Task: estimate the r2SCAN+rVV10 result for Cs2B12Br12 (space group R-3, no. 148).
Answer: energy above hull (E_hull) 0.0 meV/atom, cohesive energy of the solid 4.42 eV/atom and crystallographic density Dx 3.47 g/cm3

Q: What does r2SCAN give for ScTiIr (space group P-62m, no. 189)?
A: The reflectivity for light of wavelength 450 nm is 48 %, the reflectivity for light of wavelength 550 nm is 45 %, the reflectivity for light of wavelength 633 nm is 46 % and the reflectivity for light of wavelength 650 nm is 46 %.

Task: estimate the revTPSS result for NaMn2Ge2 (space group I4/mmm, no. 139).
Answer: max. atomic moment 2.99 μ_B, magnetisation μ0M 0.00 T, magnitude of the spin polarisation of the Fermi-level density of states 0.00 % and FM stabilisation energy against the most favourable competing order -17 meV per magnetic atom

Task: estimate the r2SCAN result for a substitutionally disordered alloy of LaCuxPt1−xGe2 (x = 0.5) (space group Cmcm, no. 63).
Answer: mixing energy per atom (ΔE_mix) 4.9 meV/atom, ΔH_mix/[x(1 − x)] 0.079 eV per shared site, crystallographic density Dx 8.31 g/cm3 and unit-cell volume increase over the Vegard value 0.0 %

Task: estimate the r2SCAN result for the (10-12) surface of Al5C3N (space group P63/mmc) (ending in half a plane of Al over Al, half a plane of N, C, half a plane of Al and Al, from the bulk band edges).
Answer: valence band maximum below the vacuum level 4.01 eV

Task: estimate the r2SCAN with HSE06's shift result for amorphous aluminum tantalum magnesium oxide (Ta/(Al+Ta+Mg) = 0.23, Mg/(Al+Ta+Mg) = 0.15) (remark: a learned potential made the glass).
Answer: calculated Eg (Tauc) 5.177 eV and n (λ = 633 nm) 1.817

Task: estimate the PET-OMat-S (machine-learned potential) result for Co4Ni2Al9 (space group R3).
Answer: bulk modulus 134 GPa

Task: estimate the r2SCAN+rVV10 result for BaMgBr4 (space group I4_1/a, no. 88).
Answer: energy spacing of the two uppermost valence bands 0.00 eV

Task: estimate the r2SCAN+rVV10 result for C12H12CuN8 (space group P-1, no. 2).
Answer: spin splitting between the valence band edges 0.00 eV and onset of opposite-spin states above the bottom of the conduction band 0.34 eV

Task: estimate the r2SCAN result for PdTeSe (space group P2_1/m, no. 11).
Answer: free-carrier plasma frequency 4.39 eV, root-mean-square Fermi velocity 6.51 ×10⁵ m/s, ρ0λ product 17.6 ×10⁻¹⁶ Ω m², plasma frequency along the direction where it is lowest 3.67 eV, maximum plasma frequency 5.43 eV and electrical resistivity times electron mean free path (ρ·λ) for transport along the best axis 12.8 ×10⁻¹⁶ Ω m²

Q: What does r2SCAN+rVV10 give for strontium phosphinate (space group C2/c, no. 15)?
A: The mean Bader atomic volume of strontium is 16.6 Å^3, the mean Bader atomic volume of hydrogen is 9.9 Å^3, the mean Bader atomic volume of phosphorus is 4.6 Å^3 and the mean Bader atomic volume of oxygen is 16.4 Å^3.

Task: estimate the r2SCAN shifted to the HSE06 gap result for PbPuF6 (space group R-3m).
Answer: direct absorption onset at α = 1 μm⁻¹ 3.84 eV, calculated blueshift of the absorption onset from the bandgap 0.05 eV, direct absorption onset at α = 10 μm⁻¹ 5.55 eV, 589 nm absorption coefficient due to k-conserving transitions 0.00 per μm and limiting efficiency of a 0.5-micrometre-thick solar cell based on the direct absorption spectrum 0.2 %

Task: estimate the r2SCAN+U result for MnFeGaO4 (space group Imma, no. 74).
Answer: VB effective density of states at 300 K 3.6e+19 cm⁻³, energy offset ΔE to the next same-spin valence band 0.02 eV and energy distance to the opposite-spin VBM 0.72 eV

Q: What does r2SCAN with HSE06 band edges give for GaAs(001) with a MoRh3 overlayer (remark: this method failed its lab check)?
A: The n-type barrier height is 0.64 eV and the p-type barrier height is 0.58 eV.

Task: estimate the LDA result for PbSi3CGe3 (space group Pmm2, no. 25).
Answer: calculated bandgap energy 0.00 eV

Task: estimate the HSE06 result for Na2YBiTe4 (space group P2/m, no. 10).
Answer: maximum zone-centre phonon frequency ω_max of the modelled cell 175.2 cm-1